rhombohedral Zr2Ta2C3N (R-3m) was studied in r2SCAN, where its ΔH_f equals -1.12 eV atom⁻¹.
CoNi2 (C2/m) was studied in r2SCAN, where its μ_0M_s equals 1.19 T and its DOS spin polarization at E_F equals -76 %.
ScPd8Ga2 (C2/m) was studied in r2SCAN, where its volume-normalized absorption cross section of a small nanosphere in water (400–700 nm) equals 17 μm²/μm³ and its volume-normalized absorption cross section of a small nanosphere in water (700–1350 nm) equals 5.1 μm²/μm³.
Within HSE06, monoclinic AgCd3PS6 (Cc) is found to have a computed min. direct gap of 2.59 eV and a computed fundamental gap including spin–orbit effects of 2.58 eV.
Within HSE06, monoclinic CsTaS4 (P2_1) is found to have a magnetization M of 0.00 μB per atom.
cubic LiAg2 (Fd-3m) was studied in SevenNet-0 (machine-learned potential) (remark: without LO-TO splitting), where its highest phonon wavenumber at q = 0 (without LO–TO splitting) equals 244 cm-1.
Within r²SCAN+SOC, electrons in the conduction band of cubic CuNbF6 (Fm-3m) (remark: The undoped crystal's own electrons and holes change the coefficient by 10 μV/K or more up to 10²⁰ per cm³ at 600 K and up to 10²¹ at 900 K, and the second set's often at heavier doping and lower temperature too. Those values, of which some even have their sign reversed, hang on the gap, and on giving electrons and holes the same relaxation time. r2SCAN usually makes a gap too narrow. HSE06 gives these bands a gap of 1.89 eV; The electrons are so heavy that they may hop rather than move in bands, which the calculation assumes) is found to have a thermopower at 600 K for a doping level of 1e+18 cm⁻³ of 386 μV/K, a thermopower at 600 K for a doping level of 1e+19 cm⁻³ of 229 μV/K, a thermopower at 600 K for a doping level of 1e+20 cm⁻³ of -398 μV/K and a thermopower at 600 K for a doping level of 1e+21 cm⁻³ of -273 μV/K.
Within r²SCAN+rVV10, triclinic RbNpH2Br8 (P-1) is found to have a V_zz at the Rb nucleus of -3.55 ×10²¹ V/m², an asymmetry parameter of the electric field gradient at Rb of 0.72, a Rb quadrupolar coupling magnitude of 11.5 MHz, a highest pure quadrupole resonance frequency of rubidium of 6.20 MHz, a V_zz at the H nucleus of 1.80 ×10²¹ V/m² and an asymmetry parameter of the electric field gradient at H of 0.01.